DFT results

## C8H16CuN8Ni (space group P-1, no. 2)
r²SCAN+rVV10 shifted to the HSE06 gap results
onset of direct absorption at 1 per μm: 4.59 eV
theoretical onset above band gap: 0.61 eV
onset of direct absorption at 10 per μm: 5.48 eV
direct absorption at 589 nm: 0.00 per μm
efficiency of an ideal solar cell 0.5 μm thick by direct absorption: 0.0 %